Crystal; Space group; Method; Result
Os2 Si2 Sm1; I4/mmm; r²SCAN; "main component V_zz of the EFG tensor at Si 2.21 ×10²¹ V/m²; asymmetry parameter η of the Si EFG tensor 0.00"
Zr3N2; P-3m1; r²SCAN; "main component V_zz of the EFG tensor at N -0.09 ×10²¹ V/m²; asymmetry parameter η of the N EFG tensor 0.00; modulus of the nitrogen nuclear quadrupole coupling e²Qq/h 0.045 MHz; highest pure quadrupole resonance frequency of nitrogen 0.034 MHz"